[r2SCAN + spin-orbit coupling] orthorhombic TlBr, p-type carriers: highest power factor normalised by the relaxation time at 300 K = 7.3 ×10¹⁰ W/(m K² s), highest power factor normalised by the relaxation time at 600 K = 25 ×10¹⁰ W/(m K² s), highest power factor normalised by the relaxation time at 900 K = 50 ×10¹⁰ W/(m K² s)
[HSE] orthorhombic Rh5Ti2Si (Pbam), neutral Ti vacancy defect, 32 atoms per supercell: mean density of states in a window of roughly ±0.4 eV centred on EF = 0.401 states/eV per atom
[r2SCAN+U] orthorhombic PbFeO4B (Pnma): vibrational free energy at 50 K = 82 meV per atom, vibrational free energy at 100 K = 80 meV per atom, vibrational free energy at 200 K = 69 meV per atom, vibrational free energy at 298 K = 52 meV per atom, vibrational free energy at 600 K = -33 meV per atom, vibrational free energy at 1000 K = -199 meV per atom
[r²SCAN] triclinic BiGa2Au10 (P-1): plasma energy ħω_p = 4.86 eV, square root of the mean-square Fermi velocity = 7.43 ×10⁵ m/s, ρλ = 16.5 ×10⁻¹⁶ Ω m², min. plasma freq. = 4.52 eV, ħω_p (max) = 5.10 eV, product of resistivity and electron mean free path along the most favourable axis = 15.2 ×10⁻¹⁶ Ω m²